* trigonal Th2N2S (P-3m1): r²SCAN vibrational entropy (50 K) 11.5 J/(mol K), vibrational entropy (100 K) 39.0 J/(mol K), vibrational entropy (200 K) 90.0 J/(mol K), vibrational entropy (298 K) 129.0 J/(mol K), vibrational entropy (600 K) 208.5 J/(mol K), vibrational entropy (1000 K) 270.5 J/(mol K)